DFT results

Calculations on free holes in monoclinic Te3Se4 in C2/m with HSE06 + SOC yield a Seebeck coefficient at 900 K (doping 1e+18 per cm³) of 7 μV/K, a Seebeck coefficient at 900 K (doping 1e+19 per cm³) of 7 μV/K, a Seebeck coefficient at 900 K (doping 1e+20 per cm³) of 6 μV/K and a Seebeck coefficient at 900 K (doping 1e+21 per cm³) of 1 μV/K.

With r2SCAN + SOC, we obtain for free holes in tetragonal CaIr2Ge2 in I4/mmm (remark: The undoped crystal's own electrons and holes change the coefficient by 10 μV/K or more up to 10²¹ per cm³ at 300 K, up to 10²¹ at 600 K and up to 10²¹ at 900 K, and the second set's often at heavier doping and lower temperature too. Those values, of which some even have their sign reversed, hang on the overlap, and on giving electrons and holes the same relaxation time) a Seebeck coefficient at 900 K (doping 1e+18 per cm³) of -2 μV/K, a Seebeck coefficient at 900 K (doping 1e+19 per cm³) of -2 μV/K, a Seebeck coefficient at 900 K (doping 1e+20 per cm³) of -2 μV/K and a Seebeck coefficient at 900 K (doping 1e+21 per cm³) of -3 μV/K.

With HSE06 + SOC, we obtain for negative charge carriers (e⁻) in tetragonal Cu2MgSiTe4 in I-42m a Seebeck coefficient at 900 K (doping 1e+18 per cm³) of -617 μV/K, a Seebeck coefficient at 900 K (doping 1e+19 per cm³) of -421 μV/K, a Seebeck coefficient at 900 K (doping 1e+20 per cm³) of -238 μV/K and a Seebeck coefficient at 900 K (doping 1e+21 per cm³) of -109 μV/K.

Calculations on negative charge carriers (e⁻) in monoclinic Ge(SeO3)2 in P2_1/c with HSE06 + SOC yield a Seebeck coefficient at 900 K (doping 1e+18 per cm³) of -645 μV/K, a Seebeck coefficient at 900 K (doping 1e+19 per cm³) of -447 μV/K, a Seebeck coefficient at 900 K (doping 1e+20 per cm³) of -256 μV/K and a Seebeck coefficient at 900 K (doping 1e+21 per cm³) of -108 μV/K.

Calculations on free holes in hexagonal zinc oxide (ZnO) in P6_3mc with HSE06 + SOC yield a Seebeck coefficient at 900 K (doping 1e+18 per cm³) of 795 μV/K, a Seebeck coefficient at 900 K (doping 1e+19 per cm³) of 597 μV/K, a Seebeck coefficient at 900 K (doping 1e+20 per cm³) of 399 μV/K and a Seebeck coefficient at 900 K (doping 1e+21 per cm³) of 208 μV/K.

Calculations on free holes in Th3P4-type hafnium(IV) nitride with HSE06 + SOC yield a Seebeck coefficient at 900 K (doping 1e+18 per cm³) of 662 μV/K, a Seebeck coefficient at 900 K (doping 1e+19 per cm³) of 465 μV/K, a Seebeck coefficient at 900 K (doping 1e+20 per cm³) of 272 μV/K and a Seebeck coefficient at 900 K (doping 1e+21 per cm³) of 121 μV/K.

With r2SCAN + SOC, we obtain for free holes in monoclinic lanthanum diphosphide (LaP2) in Cc (remark: The undoped crystal's own electrons and holes change the coefficient by 10 μV/K or more up to 10¹⁸ per cm³ at 600 K and up to 10¹⁹ at 900 K, and the second set's often at heavier doping and lower temperature too. Those values, of which some even have their sign reversed, hang on the gap, and on giving electrons and holes the same relaxation time. r2SCAN usually makes a gap too narrow. HSE06 gives these bands a gap of 1.02 eV) a Seebeck coefficient at 900 K (doping 1e+18 per cm³) of -266 μV/K, a Seebeck coefficient at 900 K (doping 1e+19 per cm³) of 344 μV/K, a Seebeck coefficient at 900 K (doping 1e+20 per cm³) of 289 μV/K and a Seebeck coefficient at 900 K (doping 1e+21 per cm³) of 128 μV/K.

With r2SCAN + SOC, we obtain for negative charge carriers (e⁻) in gurimite (barium orthovanadate) a Seebeck coefficient at 900 K (doping 1e+18 per cm³) of -804 μV/K, a Seebeck coefficient at 900 K (doping 1e+19 per cm³) of -606 μV/K, a Seebeck coefficient at 900 K (doping 1e+20 per cm³) of -407 μV/K and a Seebeck coefficient at 900 K (doping 1e+21 per cm³) of -210 μV/K.